Computed values

Calculations on orthorhombic GaIn₅P₄Sb₂ (Pmm2) with LDA yield a volume of the unit cell of 323.0 Å³, a number of atoms in the cell of 12 and a volume per atom of 26.92 Å³. With r²SCAN+U, we obtain for monoclinic Li₂MnO₅Sc₂ (C2/m) a volume of the unit cell of 203.6 Å³ and a number of formula units Z of 2. Calculations on double perovskite barium indium niobate with GGA-PBEsol yield a volume of the unit cell of 565.3 Å³, a number of atoms in the cell of 40 and a volume per atom of 14.13 Å³. Calculations on hexagonal H₆Mo₅W (P6̄2m) with MACE-MPA-0 (machine-learned potential) yield a volume of the unit cell (Z = 1) of 104.8 Å³. Calculations on Zn4S2SeTe (Pm) with PET-OMAD-S (machine-learned potential) yield a volume of the unit cell of 176.7 Å³ and a number of formula units Z of 1. Calculations on hexagonal barium rhodate (P6₃/mmc) with r²SCAN yield a volume of the unit cell of 142.9 Å³, a number of atoms in the cell of 10 and a volume per atom of 14.29 Å³. With r²SCAN, we obtain for KCe2FeO6 (R-3) a volume of the unit cell (hexagonal axes) of 462.1 Å³ and a number of formula units Z of 3. Calculations on monoclinic SSb₂Se₂ (P2₁/m) with r²SCAN yield a volume of the unit cell (Z = 2) of 281.3 Å³ and a volume per atom of 28.13 Å³. With PET-MAD-S 1.6 (machine-learned potential), we obtain for trigonal Cu₂Ge₂LaY (P3̄m1) a volume of the unit cell of 123.2 Å³ and a number of atoms in the cell of 6. With r²SCAN+rVV10, we obtain for trigonal O₁₄Te₁₂Th₁₃ (P3̄m1) a volume of the unit cell (Z = 1) of 963.3 Å³ and a volume per atom of 24.70 Å³. Calculations on monoclinic AgIn₃K₂Se₆ (C2/c) with rev-vdW-DF2 yield a volume of the unit cell of 2919 Å³ and a number of formula units Z of 8. Calculations on Ba2Bi2O2Te3 (C2/m) with r²SCAN+rVV10 yield a volume of the unit cell of 539.5 Å³, a number of atoms in the cell of 18 and a volume per atom of 29.97 Å³.